First-principles data

## K2S2O5 (space group P21/m), -2.25% biaxial strain in the (001) plane, other dimensions held
DFT (PBEsol) results
lowest zone-center optical phonon frequency (negative if imaginary): 53.51 cm^-1

## monoclinic Sr8Mg2Ga (space group C2/m, no. 12)
r2SCAN meta-GGA results
nearest-neighbour bond length d(Sr–Ga): 3.32 Å
nearest-neighbour bond length d(Sr–Mg): 3.54 Å

## orthorhombic ZrCu5Al7 (space group Imm2, no. 44)
r2SCAN meta-GGA results
real permittivity ε′ at 633 nm: 4.8
imaginary part of the dielectric function at 633 nm: 29

## cubic Y3Ga3V2O12 (space group Ia-3d, no. 230)
r2SCAN meta-GGA results
remark: the magnetic order is undecided
largest atomic magnetic moment: 1.54 μB
saturation magnetization: 0.20 T
energy advantage of parallel spin alignment over the best alternative arrangement: 0.0 meV per magnetic atom

## FeC6H2O4N2·2H2O (space group P-1)
r2SCAN+rVV10 results
bulk modulus: 34 GPa

## hexagonal GaHfTa2N2 (space group P6_3/mmc, no. 194)
r2SCAN meta-GGA results
imaginary part of the interband dielectric function at 0.5 eV: 62
imaginary part of the interband dielectric function at 0.75 eV: 32
imaginary part of the interband dielectric function at 1 eV: 19
imaginary part of the interband dielectric function at 1.25 eV: 16
imaginary part of the interband dielectric function at 1.5 eV: 20
imaginary part of the interband dielectric function at 2 eV: 31

## PbFCl-type SrClF, lanthanum replacing strontium (La_Sr)
r2SCAN with HSE06 band edges results
number of unpaired electrons in the +1 charge state: 0.00
number of unpaired electrons in the 0 charge state: 1

## tetragonal MgTi2Pt2CuZn2 (space group P-4m2, no. 115)
r2SCAN meta-GGA results
zinc electric field gradient (V_zz): -0.39 ×10²¹ V/m²
absolute value of eQV_zz/h at the zinc nucleus: 1.14 MHz
highest nuclear quadrupole resonance frequency of zinc: 0.343 MHz